Hf$_{9}$Re$_{4}$O$_{3}$ [P6$_{3}$/mmc], neutral interstitial nitrogen (N$_{i}$), 32-atom supercell, referenced to the pure elements | DFT (PBEsol) (remark: doubtful: a label or description may not fit the structure that was computed) | E$_{form}$ -3.65 eV
Y2Pd2Ga3 [C2/m], neutral Pd-on-Y antisite, 28-atom cell, from the pure elements | DFT (r2SCAN) | E$_{form}$ 1.47 eV
ZrCu$_{6}$Ga$_{6}$ [C2/m], neutral gallium-on-copper antisite (GaCu) (site 1 of 2), 26-atom supercell, referenced to the pure elements | hybrid DFT (HSE06) (remark: doubtful: it includes the strain energy of another functional's geometry) | E$_{form}$ 0.64 eV
InGa$_{2}$P$_{3}$ [C2], neutral indium interstitial (In$_{i}$), 36-atom supercell, referenced to the pure elements | PET-OMat-S (machine-learned potential) | E$_{form}$ 3.15 eV
Li3SrNb4O12 [Im-3], neutral O vacancy, 40-atom cell, from the pure elements | hybrid DFT (HSE06) (remark: doubtful: it includes the strain energy of another functional's geometry) | E$_{form}$ 6.36 eV
Hf$_{4}$N$_{5}$ [I4/m], neutral nitrogen vacancy (VN) (4-fold site), N-rich environment, 36 atoms per supercell | DFT (r2SCAN) (remark: doubtful) | E$_{form}$ 3.82 eV
Zr$_{4}$AuSnC$_{2}$ [P$\bar{6}$m2], neutral zirconium vacancy (VZr) (site 2 of 2), 32-atom supercell, referenced to the pure elements | DFT (r2SCAN) | E$_{form}$ 4.29 eV
ordered Ga$_{0.875}$Al$_{0.125}$Sb [Pmm2], neutral gallium vacancy (VGa) (site 3 of 5), 32-atom supercell, referenced to the pure elements | SevenNet-l3i5 (machine-learned potential) | E$_{form}$ 1.11 eV